Simulation summary

According to r2SCAN+rVV10, the barium telluride BaTe (Immm) has a total magnetic moment per formula unit of 0.00 μB.

According to r2SCAN, SnSiO4 (I-4) has a magnetic moment of 0.00 μB/formula unit.

According to PBEsol, the titanium chromium molybdenum nitride Ti4CrMoN6 (C2/m) (remark: another spin order may be lower) has a net magnetic moment of 2.17 μB per formula unit.

At the r2SCAN level, the cobalt manganese oxide CoMnO2 (R-3m) shows a total spin moment of 0.00 μB per formula unit.

At the r2SCAN+U level, the copper magnesium oxide CuMg4O5 (I4/m) shows a net moment per formula unit of 0.00 μB.

At the r2SCAN level, YCoGeH2 (P63/mmc) (remark: the magnetic order is undecided) shows a magnetic moment of 0.32 μB/formula unit.

According to r2SCAN, Ba3Rh2CuAs3 (P-62m) has a total magnetic moment of 0.00 μB/formula unit.

At the optPBE-vdW level, intermetallic CrPdNi6 (P4/mmm) shows a total magnetic moment of 0.00 μB/formula unit.